First-principles data

[LDA] Zr4CN3 [Pm-3m]: unit cell volume (Z = 1) = 94.21 Å³
[r²SCAN] LiLuPtSn [F-43m]: unit cell volume (Z = 4) = 288.9 Å³
[r²SCAN+U+rVV10] Ba3Ni6V2O8(AsO4)4 [P1]: unit cell volume (Z = 1) = 488.7 Å³
[r²SCAN] Zr2Ge [I4/mcm]: unit cell volume = 240.3 Å³, number of atoms in the cell = 12
[r²SCAN+U+rVV10] CoSeO3·H2O [P2_1/c]: unit cell volume (32 atoms) = 344.3 Å³
[r²SCAN] Ta3Cu [P4/mmm]: unit cell volume (4 atoms) = 65.88 Å³
[r²SCAN] ZnGeSb [P-3m1]: unit cell volume (6 atoms) = 161.0 Å³
[r²SCAN+rVV10] fcc calcium metal: unit cell volume (4 atoms) = 170.6 Å³, volume per atom = 42.66 Å³
[r²SCAN+rVV10] C13H7ClF3NO2S [P-1]: unit cell volume (Z = 2) = 618.2 Å³
[r²SCAN] Sc2Zr2Ag [I4/mmm]: unit cell volume (10 atoms) = 221.0 Å³, volume per atom = 22.10 Å³
[HSE06+D3] C22H8S6 [P-1]: unit cell volume (Z = 2) = 900.5 Å³
[GGA-PBEsol] CaPd2Ge2 [I4/mmm]: unit cell volume (Z = 2) = 184.2 Å³
[N12] Rh2PtSn [P4/mmm]: unit cell volume = 61.44 Å³, number of formula units Z = 1
[GGA-PBEsol] ZrTiS4 [P-4m2]: unit cell volume = 112.8 Å³, number of formula units Z = 1
[HSE] ZrTiAs [I4/mmm]: unit cell volume (Z = 4) = 209.7 Å³
[SevenNet-0 (machine-learned potential)] Sn3Si3Ge2 [P1]: unit cell volume = 196.7 Å³, number of formula units Z = 1
[GGA-PBEsol] BaGdSi4 [Immm]: unit cell volume (Z = 2) = 261.0 Å³
[rVV10] V2Sn2S6TeSe [P3m1]: unit cell volume = 273.5 Å³, number of formula units Z = 1
[r²SCAN] lead(II) metasilicate [Pnma]: unit cell volume = 304.8 Å³, number of atoms in the cell = 20, volume per atom = 15.24 Å³
[GGA-PBE] face-centered cubic elemental ruthenium: unit cell volume = 55.21 Å³, number of atoms in the cell = 4
[PBE+U] Na2LiCr6O13 [C2/m]: unit cell volume (Z = 2) = 500.7 Å³
[r²SCAN] KSrAu2Si2 [P-6m2]: unit cell volume (Z = 1) = 154.6 Å³, volume per atom = 25.76 Å³
[MACE-MPA-0 (machine-learned potential)] GaB3SbAs3 [Ima2]: unit cell volume = 547.9 Å³, number of formula units Z = 4
[r²SCAN] Hf3WN6 [Pmn2_1]: unit cell volume (Z = 2) = 211.0 Å³